Within r²SCAN shifted to the HSE06 gap+SOC, Na₆SrI₈ [Fm3̄m] is found to have a RI (long-wavelength limit) of 1.86, an electronic contribution to the dielectric constant of 3.46, a refractive index at 589 nm of 1.91, a constringence of 24, an energy at which direct absorption first reaches 1 per micrometre of 4.48 eV and a computed optical absorption onset relative to E_g of 0.03 eV.
Within r2SCAN, Hf₃Ir₂CuAl₃ [P6̄2m] is found to have a Drude plasma frequency of 3.50 eV, a r.m.s. Fermi speed of 6.00 ×10⁵ m/s, a ρλ of 26.2 ×10⁻¹⁶ Ω m², a minimum plasma frequency of 1.17 eV, a maximum Drude plasma frequency of 5.83 eV and a product of resistivity and electron mean free path along the most favourable axis of 9.91 ×10⁻¹⁶ Ω m².
Within r2SCAN, In₃Ga₃P₄Sb₂ [P3m1] is found to have a lowest zone-center optical phonon frequency (negative if imaginary) of 27.85 cm-1.
Hole-type charge carriers in CaIn₂P₂ [R3̄m] was studied in r²SCAN+SOC (remark: The undoped crystal's own electrons and holes change the coefficient by 10 μV/K or more up to 10¹⁸ per cm³ at 900 K, and the second set's often at heavier doping and lower temperature too. Those values hang on the gap, and on giving electrons and holes the same relaxation time. r2SCAN usually makes a gap too narrow. HSE06 gives these bands a gap of 1.12 eV), where its S at carrier concentration 1e+18 cm⁻³ and T = 300 K equals 366 μV K⁻¹, its S at carrier concentration 1e+19 cm⁻³ and T = 300 K equals 178 μV K⁻¹ and its S at carrier concentration 1e+20 cm⁻³ and T = 300 K equals 51 μV K⁻¹.
ScBiS₃ [R3c] was studied in PET-OMAD-S (machine-learned potential), where its lowest zone-center optical phonon frequency (negative if imaginary) equals 57.48 cm-1.
ScCr₂As₂ [P4/nmm] was studied in r²SCAN+rVV10, where its crystal density equals 5.80 g/cm^3, its signed distance to the hull of all other phases (positive above) equals 169 meV atom⁻¹, its atomization energy per atom equals 4.21 eV per atom and its total density of states (TDOS) at E_F equals 0.45 per eV per atom.
RbYbCl₃ [P6₃/mmc] was studied in r²SCAN+rVV10 shifted to the HSE06 gap, where its ordinary index n_o at 589 nm (E ⊥ c) equals 1.69 and its refractive index n_c at 589 nm equals 1.96.
Within r²SCAN+rVV10 with HSE06 band edges, the rhombohedral AlF₃(011̄2)/tetragonal SnO₂(100) heterojunction is found to have a valence band offset ΔE_v (positive if lower in SnO₂) of -2.33 eV and a conduction band offset ΔE_c (positive if lower in SnO₂) of 5.57 eV.
Within r2SCAN, YNi₄Sb₂ [P4₂/mnm] is found to have a spectral width of the indefinite-permittivity range of 0.00 eV and a mean imaginary dielectric constant ε₂ due to interband transitions at wavelengths of 800 to 2500 nm of 36.
Within r²SCAN with HSE06 band edges, V_N in Al₇BN₈ [Cm] (on the 2a site, fractional coordinates 0.42, 0, 0.67) is found to have a (+3/+2) charge transition level above the VBM of 0.81 eV, a (+2/+1) charge transition level above the VBM of 1.21 eV, a (+2/+1) charge transition level below the CBM of 3.87 eV, a (+1/0) charge transition level above the VBM of 4.17 eV and a (+1/0) charge transition level below the CBM of 0.92 eV.
BaCaMgSbP [Cmc2₁] was studied in r²SCAN+rVV10, where its pressure derivative of the band gap equals -28.5 meV/GPa, its computed ∂E_g/∂(ln V) equals 1.15 eV, its computed volume deformation potential of the minimum direct band gap equals 2.71 eV and its bulk modulus under hydrostatic loading equals 40.3 GPa.
Within PBEsol, ordered In₀.₇₅Al₀.₂₅P₀.₇₅As₀.₂₅ [Amm2] is found to have a computed E_g^dir of 0.635 eV.
a (100)-oriented YTiGe surface [I4/mmm] (d_slab = 4.0 Å) was studied in HSE06, where its electron work function equals 3.29 eV.
Within r²SCAN+U+rVV10, MnH₂Br₄ [P1̄] is found to have a ⟨V_Bader⟩(Mn) of 12.4 Å3, a ⟨V_Bader⟩(H) of 4.7 Å3 and a ⟨V_Bader⟩(Br) of 35.5 Å3.
Within r²SCAN with HSE06 band edges, Hᵢ in ordered In₀.₅Ga₁.₅O₃ [Cm] (remark: The perfect crystal gains by a distortion that a defect or a carrier set off in another calculation, so it is probably unstable at 0 K, and these numbers are for the undistorted form) is found to have a (+1/0) charge transition level above the VBM of 3.33 eV and a (+1/0) charge transition level below the CBM of 0.02 eV.
Within r²SCAN+U+rVV10, Fr2VI6 [R-3m] is found to have a net magnetic moment μ of 0.15 Bohr magnetons per atom.
AgVO₂(SeO₃) [Pbcm] was studied in r²SCAN shifted to the HSE06 gap, where its computed optical absorption onset relative to E_g equals 0.06 eV, its energy at which direct absorption first reaches 10 per micrometre equals 2.98 eV, its absorption coefficient at 589 nm from direct transitions equals 4.0 per μm and its ideal solar cell efficiency η (thickness L = 0.5 μm, direct absorption) equals 23.9 %.
Within r²SCAN+U, Y₂AlVO₆ [P2₁/c] is found to have a minimum Al–O interatomic distance of 1.90 Å, a minimum V–O interatomic distance of 1.99 Å and a minimum Y–O interatomic distance of 2.25 Å.
rocksaline MgMoN₂(101̄2)/orthorhombic PbZrO₃(001) was studied in r²SCAN+rVV10, where its separation work equals 2.09 J/m^2, its shortest interatomic distance across the interface equals 2.03 Å and its potential step due to the interface dipole equals 1.17 eV.
Within r²SCAN+rVV10, ZnBeTe₂ [Cm] (at 600 kelvin) is found to have a lattice thermal conductivity of 7.1 W m-1 K-1, a monoisotopic lattice thermal conductivity of 7.3 W m-1 K-1, a phonon thermal conductivity κ_ph in grains of size 100 nm of 3.9 W m-1 K-1, a lattice thermal diffusivity of 4.4 mm²/s, a C_V per unit volume of 1.60 MJ/(m³ K) and a heat-capacity-weighted mean anharmonic linewidth relative to frequency (%) of 1.7.
Li₃Sc(BO₃)₂ [P2₁/c] (at 600 kelvin) was studied in r2SCAN, where its median phonon mean free path for heat conduction equals 12 nm, its median speed of heat-carrying phonons equals 4.0 km s⁻¹ and its κ-weighted median phonon relaxation time equals 2.5 ps.
CuMoO₃F₂ [P2₁/m] (at 300 kelvin) was studied in r2SCAN, where its lattice thermal conductivity equals 3.1 W m-1 K-1, its monoisotopic lattice thermal conductivity equals 3.1 W m-1 K-1, its phonon thermal conductivity κ_ph in grains of size 100 nm equals 2.8 W m-1 K-1, its lattice thermal diffusivity equals 1.2 mm²/s, its C_V per unit volume equals 2.54 MJ/(m³ K) and its heat-capacity-weighted mean anharmonic linewidth relative to frequency (%) equals 4.4.
Within r²SCAN+rVV10, tetragonal WSi₂(001)/monoclinic Cu₂SiS₃(010) (remark: this method failed a lab check: work of separation) is found to have a separation work of 1.50 J/m^2.
CuInHfSe2S [Cmcm] was studied in r2SCAN, where its ⟨V_Bader⟩(Cu) equals 12.8 Å3, its ⟨V_Bader⟩(In) equals 26.2 Å3, its ⟨V_Bader⟩(Hf) equals 12.9 Å3, its ⟨V_Bader⟩(Se) equals 29.4 Å3 and its ⟨V_Bader⟩(S) equals 22.9 Å3.